Simulation summary

TiTa2C3 (Immm) by HSE06 -> volume of the unit cell 128.2 Å³, number of formula units Z 2